Simulation summary

With hybrid DFT (HSE06), we obtain for the Mn_Hf defect in O0.6667Hf0.3333 glass (avg. over sites) (remark: this method missed its lab check; a learned potential made the glass; only 1 of 6 sites gave a value) a vertical (Franck–Condon) 0 → +1 transition level above the VBM of -0.09 eV and an E_C − E_t, vertical transition 0 → +1 of 5.73 eV.
With hybrid DFT (HSE06), we obtain for NaAgI6 (P-1) (biaxially strained by +0.75% in the (001) plane) a cell volume per atom of 46.9 Å³ per atom.
With DFT (r2SCAN), we obtain for a CrMnRuSb(110) slab (F-43m) (8.6 Å thick layer) (remark: doubtful: it includes the strain energy of another functional's geometry) a γ_surf of 0.86 J m-2.
Calculations on the neutral Va_Ga defect in Y3GaO6 (Cmc21) (Ga-rich) with DFT (r2SCAN) yield a formation energy before geometry optimization of 9.59 eV and a total moment difference (final − initial) of 1 μ_B.